According to r2SCAN, Bi1 C2 Ga1 Y4 (space group P-6m2) has a formation energy of -0.6 eV per atom.

According to r2SCAN+rVV10, zinc chloride (space group P42/nmc) has a quadrupole coupling size (Cl) of 24.4 MHz and a highest NQR line (Cl) of 13.4 MHz.

According to TM, Pb3 S2 Sn1 Te2 (space group Cm) has an onset of strong absorption (10 per μm) of 1.192 eV, a reflectance at 589 nm of 55.38 %, a refractive index at 589 nm of 5.620, an extinction coefficient at 589 nm of 2.561, a refractive index at 193 nm of 1.015 and an extinction coefficient at 193 nm of 1.805.

According to r2SCAN, ZrCoGa (space group P-62m) has a mean Bader basin volume (Zr) of 14.2 Å³, a mean Bader basin volume (Co) of 15.9 Å³ and a mean Bader basin volume (Ga) of 17.7 Å³.

According to r2SCAN+rVV10, a V (110)/Hf-ended SrHfO3 (101) stack (remark: this method failed a lab check: a work of adhesion's change between two substrates) has a work of separation of 2.03 J/m², a work of adhesion (at most twice the metal's surface energy) of 2.03 J/m² and a contact angle of 108 degrees.

According to LDA, K2GeF6 (space group Fm-3m) has an electron effective mass of 0.62 electron masses.

According to r2SCAN, Ni2RuIr2 (space group Immm) has a plasma frequency of 5.91 eV, a rms Fermi velocity of 3.74 ×10⁵ m/s, a resistivity times mean free path of 5.83 ×10⁻¹⁶ Ω m², a lowest plasma frequency of 5.20 eV, a highest plasma frequency of 6.57 eV and a resistivity times mean free path along best axis of 4.82 ×10⁻¹⁶ Ω m².

According to r2SCAN, Ga3V8Mo4S24 (space group P1) has an other spins edge below the valence band top of 0.04 eV and an other spins edge above the conduction band bottom of 0.15 eV.

At the r2SCAN+rVV10 level, amorphous LaTiAlHfOx (La:Ti:Al:Hf = 59:28:8:5) (remark: a learned potential made the glass) shows a harmonic heat capacity (100 K) of 0.181 J/(g K), a harmonic heat capacity (150 K) of 0.262 J/(g K), a harmonic heat capacity (200 K) of 0.321 J/(g K), a harmonic heat capacity (250 K) of 0.363 J/(g K), a harmonic heat capacity (300 K) of 0.393 J/(g K) and a harmonic heat capacity (400 K) of 0.431 J/(g K).

According to r2SCAN, Al1 Fe2 Ga1 Rh2 Ti2 (space group P-4m2) has a volume of 13 Å³ per atom.

At the PBE0 level, Al1 O3 Si1 (space group P-31m) shows a calculated least direct gap of 7.94 eV, a density of 3.19 g/cm³ and an energy above competing phases of 84 meV/atom.

At the r2SCAN level, Au1 P1 Si1 (space group R3m) (remark: signs depend on the cell's orientation) shows a second-harmonic coefficient (d33) of -47.9 pm/V, a second-harmonic coefficient (d31) of -1.46 pm/V and a second-harmonic coefficient (d22) of 1.00 pm/V.

At the r2SCAN level, a (101) slab of Ca5 Ge3 (space group I4/mcm) (a half-occupied layer of Ca termination above Ca and Ge) shows a work function of 3.0 eV.

At the r2SCAN with HSE06 band edges level, a native Si interstitial in chalcopyrite zinc silicon phosphide (in the growth regime where the defect forms most readily) shows a formation energy with Fermi level at valence band top (charge +2) of 2.35 eV, a formation energy with Fermi level at valence band top (charge +1) of 3.54 eV, a formation energy with Fermi level at valence band top (charge 0) of 4.51 eV and a formation energy with Fermi level at valence band top (charge -1) of 6.30 eV.

According to SevenNet-0+D3(BJ) (machine-learned potential), LaBiIn2O6 (space group Imm2) has a lowest optical phonon at the zone centre (negative if imaginary) of -79.54 cm⁻¹.

At the MACE-MPA-0 (machine-learned potential) level, Ni5 Ti1 (space group Cmmm) (uniaxially strained by -3% along [001], zero transverse strain) (remark: without LO-TO splitting) shows a highest zone-center phonon of 282 cm⁻¹.

According to DD-RSH-CAM, an O-site vacancy in Ba3 O9 Sc4 (space group R-3m) (Wyckoff position 18h (0.16, 0.84, 0.78)) (remark: further charges may be stable) has a transition level above valence band (+2/+1) of 4.08 eV, a transition level below conduction band (+2/+1) of 2.03 eV, a transition level above valence band (+1/0) of 4.68 eV and a transition level below conduction band (+1/0) of 1.42 eV.

At the PBEsol level, Mg3BN3 (space group P63/mmc) (+1.6% biaxial strain in the (10-10) plane, other dimensions held) shows an energy relative to the unstrained cell of 4.746 meV/atom and a mean in-plane stress, positive in tension of 3.715 GPa.

At the r2SCAN level, Hf2 In1 P1 (space group R-3m) shows an electrons per atom (filled shells, Hf 5d) of 3.2, a band centre from the Fermi level (filled shells, Hf 5d) of -3.00 eV, an electrons per atom (filled shells, In 5s) of 1.2, a band centre from the Fermi level (filled shells, In 5s) of -5.88 eV, an electrons per atom (filled shells, In 5p) of 2.2 and a band centre from the Fermi level (filled shells, In 5p) of -2.74 eV.

At the r2SCAN+rVV10 level, OsOF3 (space group Cmcm) shows a field gradient Vzz (O) of 8.39 ×10²¹ V/m², a field gradient's asymmetry (O) of 0.41, a quadrupole coupling size (O) of 5.19 MHz and a highest NQR line (O) of 1.51 MHz.

In the lab, CdSiAs2 (I-42d) shows an electronic permittivity of 11.6 (in the basal plane). At the r2SCAN level, chalcopyrite cadmium silicon arsenide shows an electronic permittivity of 11.4, an ionic permittivity of 2.48, a refractive index of 3.38, a birefringence of 0.014, a reflectance below the gap of 0.295 and an electronic polarisability of 17.8 Å³ per formula unit.

According to HSE06, interstitial H in amorphous HfO (atomic ratio Hf:O = 33.3:66.7) (average over sites) (remark: this method failed its lab check; a learned potential made the glass; only 4 of 11 sites gave a value) has an effective correlation energy U (charge 0) of -2.76 eV.

According to PBEsol, Cr3 N2 (space group R-3m) has a lowest optical phonon at the zone centre (negative if imaginary) of 176.5 cm⁻¹.

At the HSE06+BSE level, C4 Co1 Li1 O4 (space group P-43m) shows an energy of the lowest bright exciton of 2.745 eV.